{"compound": "pyrochlore scandium disilicate", "method": "r2SCAN", "net moment [μB/atom]": 0.00}
{"compound": "TaSc2FeS6", "space_group": "C2/m", "method": "r2SCAN+rVV10", "net moment [μB/atom]": 0.00}